Computed values

Within HSE06, AlSrLiAs2 (I-4m2) is found to have a calculated band gap of 1.09 eV. SnSr2F6 (C2/m) was studied in r2SCAN+rVV10, where its volume equals 16.4 Å³/atom. Within PBEsol, B2 ZnAu (Pm-3m) (-0.8% biaxial strain in the (001) plane) is found to have a density of 14.25 g/cm³, a mean distance to the nearest neighbour of 2.708 Å, a shortest distance from Zn to its first shell of neighbours of 2.708 Å, a longest distance from Zn to its first shell of neighbours of 2.708 Å and a strain normal to the (001) plane of 1.491 %. Al5Nb3 (P4/mmm) was studied in PET-OMat-S (machine-learned potential), where its bulk modulus equals 136 GPa. AlZn (Fd-3m) was studied in PBEsol, where its lowest optical phonon at the zone centre (negative if imaginary) equals 102.2 cm⁻¹. NaScCu2P2 (P-3m1) was studied in r2SCAN, where its calculated band gap equals 0.00 eV. D022 TiAl3 (I4/mmm) was studied in EAM (force field) (remark: doubtful: it relaxed to a cell whose proportions differ from the given one's by over 8%), where its volume equals 16.7 Å³/atom. Within r2SCAN, AuPt2BaGe (P4mm) is found to have a net magnetic moment of 0.00 μB/atom. Within r2SCAN, V5Co2B12 (Immm) is found to have a density of 5.68 g/cm³, an energy above competing phases of 0 meV/atom, a cohesive energy of 6.32 eV/atom and a states at Fermi level of 0.37 per eV per atom. Within r2SCAN+rVV10, PdCl2 (C2/m) (no spin) is found to have a calculated least direct gap of 1.29 eV. Within PBEsol, cubic cesium calcium bromide is found to have a bulk modulus of 22 GPa. Within SCAN, ordered Mg0.5Zn0.5O (P-4m2) is found to have a mean electron effective mass of 0.29 m_e.